## Pm-3m NdCd(111) on R-3c GaF3(01-12)
r2SCAN+rVV10 results
remark: this method failed a lab check: work of separation
W_sep: 2.43 J m⁻²

## cubic ScPd3(100) on an orthorhombic Nb2C(011) substrate
r2SCAN+rVV10 results
W_sep: 3.32 J m⁻²
minimum distance across the interface d_min: 2.13 Å
contact potential: 0.85 eV

## Pm-3m ZrIr3(111) on I41/amd Sn(100)
r2SCAN+rVV10 results
W_sep: 3.11 J m⁻²
minimum distance across the interface d_min: 2.63 Å
contact potential: 0.64 eV

## P-6m2 GaSe(0001) on Fm-3m CeO2(111)
r2SCAN+rVV10 results
W_sep: 0.457 J m⁻²
minimum distance across the interface d_min: 3.36 Å
interface dipole: -0.445 eV

## La(111) on top of ZnWO4(010)
r2SCAN+rVV10 results
remark: this method failed its lab check
W_sep: 2.13 J m⁻²
work of adhesion (capped at twice the metal surface energy): 1.70 J m⁻²
equilibrium wetting angle θ_eq: 0 deg

## hexagonal SrPd5(0001) on a tetragonal Y2BiO2(001) substrate
r2SCAN+rVV10 results
W_sep: 3.34 J m⁻²
minimum distance across the interface d_min: 2.67 Å
contact potential: 1.03 eV

## P-3m1 SrZn2As2(0001) on F-43m BN(110)
r2SCAN+rVV10 results
W_sep: 0.74 J m⁻²
minimum distance across the interface d_min: 2.13 Å
interface dipole: 0.16 eV

## orthorhombic AlInN2(100) [wurtzite (11-20)] on a cubic InP(110) substrate
r2SCAN+rVV10 results
W_sep: 1.39 J m⁻²
minimum distance across the interface d_min: 1.77 Å
interface dipole: -0.88 eV

## rhombohedral KLaO2(0001) on a tetragonal MgH2(110) substrate
r2SCAN+rVV10 results
W_sep: 0.194 J m⁻²
minimum distance across the interface d_min: 2.64 Å
interface dipole: -0.571 eV

## P63/mmc TiSe(10-10) on Fm-3m Cu(111)
r2SCAN+rVV10 results
W_sep: 1.67 J m⁻²
minimum distance across the interface d_min: 2.29 Å
contact potential: -0.80 eV

## cubic ScS(100) on a rock-salt HoAs(100) substrate
r2SCAN+rVV10 results
W_sep: 0.763 J m⁻²
minimum distance across the interface d_min: 2.87 Å
contact potential: -1.28 eV

## tetragonal TiAl3(112) on a tetragonal Pd4Se(001) substrate
r2SCAN+rVV10 results
W_sep: 4.39 J m⁻²
minimum distance across the interface d_min: 2.40 Å
contact potential: -0.595 eV